Computed values

AlInSbBi (space group Pmm2), -2.4% biaxial strain in the (010) plane, other dimensions held | DFT-r2SCAN | energy relative to the unstrained structure: 13.04 meV per atom | average in-plane stress (tensile positive): -2.760 GPa
Ir4LiMgSn4 (space group Pmm2, orthorhombic), under biaxial strain of +1.5% in the (001) plane | DFT-r2SCAN (remark: doubtful) | energy relative to the unstrained structure: 4.427 meV per atom
Pb2Si3Sn5 (space group Imm2, orthorhombic), under biaxial strain of -0.5% in the (001) plane | MACE-MPA-0 (machine-learned potential) (remark: doubtful: it relaxed to a cell whose proportions differ from the given one's by over 8%) | energy relative to the unstrained structure: 0.108 meV per atom | average in-plane stress (tensile positive): -0.107 GPa
CaCoH6Li (space group F-43m, cubic), under biaxial strain of +2% in the (110) plane | DFT (LDA) | energy relative to the unstrained structure: 1.872 meV per atom | average in-plane stress (tensile positive): 2.017 GPa
TlInSeCl6 (space group I-4), -2.4% uniaxial strain along [001], other dimensions held | DFT (LDA) | energy relative to the unstrained structure: 1.885 meV per atom | longitudinal stress in uniaxial tension (+) or compression (−): -1.084 GPa
Pb5Se4Te (space group C2/m), -0.75% uniaxial strain along [001] | DFT-r2SCAN | energy relative to the unstrained structure: 0.244 meV per atom | longitudinal stress in uniaxial tension (+) or compression (−): -0.340 GPa
TiMoTaC3 (space group P3m1), -3% uniaxial strain along [0001], other dimensions held | MACE-MPA-0 (machine-learned potential) | energy relative to the unstrained structure: 17.22 meV per atom | longitudinal stress in uniaxial tension (+) or compression (−): -17.77 GPa
cubic boron nitride, -1% axial strain in the [111] direction | DFT-PBEsol | energy relative to the unstrained structure: 1.928 meV per atom | longitudinal stress in uniaxial tension (+) or compression (−): -10.12 GPa